Calculated properties

Calculations on Hf₂Sc₃B₄N₃ (space group P6₃mc) with DFT-PBEsol yield a cell volume of 251.0 Å³, a number of atoms in the cell of 24 and a volume per atom of 10.46 Å³. Calculations on AlPdAg₂ (space group F4̄3m) with DFT-PBEsol yield a volume of the conventional unit cell (Z = 4) of 247.5 Å³ and a volume per atom of 15.47 Å³. Calculations on TiSi3C4 (space group P3m1) with rSCAN yield a conventional cell volume (8 atoms) of 87.69 Å³. Calculations on Tl2Au2UTe4 (space group C2/m) with r²SCAN+rVV10 yield a conventional cell volume of 543.8 Å³ and a number of atoms in the cell of 18. Calculations on Sr2CuTeO6 (space group I4/m) with r²SCAN+rVV10 yield a volume of the conventional unit cell (20 atoms) of 248.2 Å³. Calculations on NiWGe (space group Pnma) with DFT (r2SCAN) yield a cell volume of 160.9 Å³ and a number of atoms in the cell of 12. With DFT (r2SCAN), we obtain for HfTa2AlC2 (space group P63/mmc) a cell volume V of 164.4 Å³ and a number of atoms in the cell of 12. Calculations on ordered InP₀.₈As₀.₂ (space group Imm2) with DFT-PBE yield a cell volume (20 atoms) of 541.0 Å³ and a volume per atom of 27.05 Å³. With DFT (r2SCAN), we obtain for SnRu₃Sc₂ (space group Cmmm) a cell volume V of 195.2 Å³ and a number of formula units Z of 2. With rVV10, we obtain for Nb2Se5 (space group Pmmn) a conventional cell volume (Z = 2) of 454.7 Å³ and a volume per atom of 32.48 Å³. Calculations on Hf2O (space group P-3m1) with mBEEF yield a cell volume V of 44.78 Å³ and a number of formula units Z of 1. Calculations on Ti3VMoC5 (space group Cm) with r²SCAN+SOC yield a conventional cell volume (20 atoms) of 197.5 Å³. With hybrid DFT (HSE06), we obtain for SnPtCa (space group P4/nmm) a cell volume V of 147.1 Å³ and a number of atoms in the cell of 6. Calculations on In3B2P2As3 (space group R3m) with DFT (LDA) yield a volume of the conventional unit cell (hexagonal axes) of 625.1 Å³ and a number of atoms in the cell of 30. With DFT (r2SCAN), we obtain for TaNS (space group C2/m) a volume of the unit cell (24 atoms) of 468.6 Å³. Calculations on MoWNbTa (space group P4mm) with DFT (LDA) yield a conventional cell volume of 64.02 Å³ and a number of formula units Z of 1. With SevenNet-0 (machine-learned potential), we obtain for AlIn₂AsSb₂ (space group Imm2) a cell volume of 381.0 Å³, a number of atoms in the cell of 12 and a volume per atom of 31.75 Å³. Calculations on ordered ZnS₀.₅Te₀.₅ (space group P4̄m2) with PET-OMAD-S+D3(BJ) (machine-learned potential) yield a cell volume of 90.41 Å³, a number of atoms in the cell of 4 and a volume per atom of 22.60 Å³. Calculations on InAu₁₂Sb₃ (space group Fmm2) with DFT-PBEsol yield a unit cell volume (Z = 4) of 1190 Å³. With DFT (r2SCAN), we obtain for Zr₁₂Li₂₃N₂₃ (space group R3) a cell volume (hexagonal axes) of 1820 Å³ and a number of atoms in the cell of 174. With DFT-PBE, we obtain for Ga₂B₃N₃Sb₂ (space group Cm) a unit cell volume (20 atoms) of 271.5 Å³. With r²SCAN+rVV10, we obtain for Zn₇WSm₁₆Sb₃₂ (space group I4̄2m) a conventional cell volume (Z = 2) of 3006 Å³ and a volume per atom of 26.84 Å³. Calculations on ordered Ba₀.₅Ca₀.₅TiO₃ (space group P4/mmm) with DFT-PBE yield a cell volume V (10 atoms) of 124.2 Å³. With HSEsol, we obtain for tetragonal Heusler SnFeRh₂ a unit-cell volume of 116.2 Å³ and a number of formula units Z of 2. Calculations on InCu₆Ag (space group P6̄m2) with DFT (r2SCAN) yield a unit cell volume of 107.4 Å³ and a number of atoms in the cell of 8. With optPBE-vdW, we obtain for ordered CaAl₁.₅Ga₂.₅ (space group Amm2) a cell volume of 423.4 Å³ and a number of atoms in the cell of 20. With DFT (r2SCAN), we obtain for Cd₄Hf₃Sc (space group I4/mmm) a cell volume (32 atoms) of 672.6 Å³. Calculations on K4Ag3AuC8 (space group Fmmm) with DFT-PBEsol yield a cell volume V of 1563 Å³ and a number of atoms in the cell of 64. Calculations on Mg₂LaCa (space group P4/mmm) with DFT (r2SCAN) yield a unit cell volume (4 atoms) of 126.7 Å³. Calculations on Al₂IrSi (space group P3̄m1) with DFT (r2SCAN) yield a unit-cell volume (Z = 2) of 117.8 Å³. Calculations on AuIr₅ (space group Cmmm) with DFT (r2SCAN) yield a unit cell volume (12 atoms) of 177.7 Å³ and a volume per atom of 14.81 Å³. With DFT (r2SCAN), we obtain for HgPbS₂ (space group I4/mcm) a unit-cell volume of 368.8 Å³ and a number of atoms in the cell of 16.